Within r²SCAN, monoclinic Ga2Zn2Ag3 (C2/m) is found to have a volume of the unit cell of 227.6 Å³, a number of formula units Z of 2 and a volume per atom of 16.26 Å³.